{"formula": "tetragonal As4Ca4FNa5O16", "sg": "I-4", "xc": "r²SCAN, quasi-harmonic to first order, at constant pressure, with the electrons' part, if any", "r2SCAN-calculated heat capacity Cp at 300 K [J/(mol K)]": 603}
{"formula": "Ba2MnReO6", "sg": "Fm-3m", "xc": "r²SCAN, quasi-harmonic to first order, at constant pressure, with the electrons' part, if any", "r2SCAN-calculated heat capacity Cp at 300 K [J/(mol K)]": 217}
{"formula": "AlSb", "sg": "F-43m", "xc": "r²SCAN+rVV10, quasi-harmonic to first order, at constant pressure, with the electrons' part, if any", "r2SCAN-calculated heat capacity Cp at 300 K [J/(mol K)]": 45.4, "expt.": "heat capacity 48.4 J/(mol K) (273 K)"}
{"formula": "tetragonal BeCd3Se4", "sg": "I-42m", "xc": "r²SCAN, quasi-harmonic to first order, at constant pressure, with the electrons' part, if any", "r2SCAN-calculated heat capacity Cp at 300 K [J/(mol K)]": 186.4}